DFT (r2SCAN) gives chalcopyrite AlInAs2 a magnetic moment of 0.00 μB/formula unit.
rev-vdW-DF2 predicts that 1T-MoS2 (space group P-3m1) has a total magnetic moment of 0.00 μB per formula unit.
r2SCAN+U gives Mn2Na2Cl3F3 (space group R32) a total magnetic moment per formula unit of 0.00 μB.
WC predicts that NdCsTe2 (space group R-3m) (remark: not the ground state) has a magnetic moment of 3.0 μB/formula unit.
DFT-PBEsol gives LaI3 (space group P-62m) a net magnetic moment per formula unit of 0.00 μB.
DFT-PBE gives Pt9Fe2Mn (space group P4/mmm) a magnetic moment of 12.97 μB per formula unit.
DFT (LDA) predicts that MnFe2PdNi8 (space group P4mm) (remark: another spin order may be lower) has a total magnetic moment of 14.04 μB per formula unit.
r2SCAN+rVV10 gives SnFe2Ta2Te (space group P-4m2) a net magnetic moment of 0.00 μB per formula unit.
r2SCAN+U gives Cs5NiO4 (space group Pbca) (remark: the magnetic order is undecided) a net magnetic moment of 0.00 μB/formula unit.
DFT (r2SCAN) gives FePd3 (space group I4/mmm) a net moment per formula unit of 4.18 μB.
DFT (r2SCAN) predicts that Pt4Si (space group Pmma) (remark: the magnetic order is undecided) has a magnetic moment per formula unit of 0.23 μB.
DFT (r2SCAN) predicts that Co3Fe (space group I4/mmm) has a net magnetic moment of 8.15 μB per formula unit.
hybrid DFT (HSE06) predicts that TlYB2O6 (space group R-3) has a total magnetic moment of 0.00 μB/formula unit.
vdW-DF2 predicts that IrEuGe3 (space group I4mm) (remark: in its own antiferromagnetic order) has a net moment of 0.00 μB per formula unit.
r2SCAN+U predicts that VZn3O5 (space group C2) (remark: the magnetic order is undecided) has a net moment of 1.00 μB/formula unit.
r2SCAN+rVV10 predicts that CrTeBr (space group Pmmn) (remark: the magnetic order is undecided) has a net magnetic moment of 3.05 μB per formula unit.
v2-sregTM gives InPtNd (space group P-62m) (remark: other calculations of this phase find no net moment) a total spin moment of 3.42 μB per formula unit.
r2SCANh predicts that In8Cu7AgTe16 (space group I-4) has a magnetic moment of 0.00 μB/formula unit.
RPBE predicts that RuMn2Ge (space group Ama2) (remark: doubtful; another spin order may be lower) has a net magnetic moment per formula unit of 2.02 μB.
DFT (r2SCAN) gives MnPoO3 (space group Pnma) a total magnetic moment per formula unit of 0.00 μB.
PBE+U gives CoPdLiF6 (space group P42nm) (remark: other calculations of this phase find no net moment) a total magnetic moment per formula unit of 2.00 μB.
DFT-PBE gives Al3Cr12Hf (space group P4/mmm) (remark: another spin order may be lower) a total magnetic moment of 10.38 μB/formula unit.
r2SCAN+rVV10 predicts that inverse perovskite Ba3SiO has a magnetic moment of 0.00 μB/formula unit.
DFT (r2SCAN) predicts that Mn12Ge4N3 (space group P4/m) (remark: the magnetic order is undecided) has a total spin moment of 0.00 μB per formula unit.
DFT (r2SCAN) predicts that SrHI (space group P4/nmm) has a total magnetic moment of 0.00 μB/formula unit.
r2SCAN+rVV10 gives PbZnB2O6 (space group P2/c) a total magnetic moment of 0.00 μB/formula unit.
DFT (r2SCAN) gives InAgSr2AsPH2 (space group Pmna) a magnetic moment of 0.00 μB per formula unit.
hybrid DFT (HSE06) gives NiTaF6 (space group I4/mmm) (remark: another spin order may be lower) a total spin moment per formula unit of 1.00 μB.
PBE+U gives CrRbCs2F7 (space group Cmmm) (remark: another spin order may be lower) a net moment of 2.00 μB per formula unit.
r2SCAN+rVV10 gives KRb2Ge3Cl9 (space group P-1) a net moment of 0.00 μB/formula unit.
DFT (r2SCAN) predicts that La2NiSb (space group Pnma) has a net moment of 0.00 μB/formula unit.
r2SCAN+rVV10 predicts that Cs2WSe4 (space group Pnma) has a net magnetic moment of 0.00 μB per formula unit.